First-principles data

At the r2SCAN+rVV10 shifted to the HSE06 gap level, C19H16BrP [P21] shows a direct-transition absorption onset at α = 1 × 10⁴ cm⁻¹ of 3.43 eV, a calculated onset energy in excess of the band gap Eg of 0.07 eV, a direct-transition absorption onset at α = 10 × 10⁴ cm⁻¹ of 3.53 eV, an α at 589 nm (direct transitions only) of 0.00 per μm and an ideal solar conversion efficiency of a 0.5 micron thick PV cell without phonon-assisted absorption of 1.6 %.
At the r2SCAN+rVV10 shifted to the HSE06 gap level, monoclinic cesium lanthanum dysprosium selenide (Cs3La2DySe6) [No. 12] (remark: 4f levels left out) shows a direct-transition absorption onset at α = 1 × 10⁴ cm⁻¹ of 3.21 eV, a calculated onset energy in excess of the band gap Eg of 0.41 eV, a direct-transition absorption onset at α = 10 × 10⁴ cm⁻¹ of 3.35 eV, an α at 589 nm (direct transitions only) of 0.00 per μm and an ideal solar conversion efficiency of a 0.5 micron thick PV cell without phonon-assisted absorption of 2.5 %.
At the r2SCAN+U shifted to the HSE06 gap level, trigonal rubidium sodium uranium chloride (RbNaUCl6) [No. 163] shows a direct-transition absorption onset at α = 1 × 10⁴ cm⁻¹ of 4.87 eV, a calculated onset energy in excess of the band gap Eg of 1.54 eV, a direct-transition absorption onset at α = 10 × 10⁴ cm⁻¹ of 4.93 eV, an α at 589 nm (direct transitions only) of 0.00 per μm and an ideal solar conversion efficiency of a 0.5 micron thick PV cell without phonon-assisted absorption of 0.2 %.
According to r2SCAN+rVV10 shifted to the HSE06 gap, C5H12N2O3 [P2/c] has a direct-transition absorption onset at α = 1 × 10⁴ cm⁻¹ of 7.26 eV, a calculated onset energy in excess of the band gap Eg of 0.30 eV, a direct-transition absorption onset at α = 10 × 10⁴ cm⁻¹ of 7.36 eV, an α at 589 nm (direct transitions only) of 0.00 per μm and an ideal solar conversion efficiency of a 0.5 micron thick PV cell without phonon-assisted absorption of 0.0 %.